compound	space group	method	result
SrNiCuSi	P6_3mc, no. 186	PET-OMat-S (machine-learned potential)	unit cell volume (8 atoms) 153.3 Å³
Cs3InH6	C2/m	r²SCAN	unit cell volume (Z = 4) 882.0 Å³
PdGeS4	C2/m, no. 12	r2SCAN+D3(BJ)	unit cell volume (Z = 2) 228.6 Å³; volume per atom 19.05 Å³
α-tungsten(VI) oxide	P4/nmm, no. 129	PET-MAD-S 1.6 (machine-learned potential)	unit cell volume (Z = 2) 111.1 Å³
Mo2CGe	P6_3/mmc, no. 194	MACE-MPA-0 (machine-learned potential)	unit cell volume (8 atoms) 102.3 Å³
potassium tetrafluorocuprate(II)	C2/m, no. 12	GGA-PBE	unit cell volume 222.2 Å³; number of atoms in the cell 14
Cu2CdGeS3Se	Cm, no. 8	HSE	unit cell volume (Z = 2) 334.1 Å³; volume per atom 20.88 Å³
C14N2H6TeSe	P1, no. 1	r2SCAN+D4	unit cell volume (Z = 1) 292.0 Å³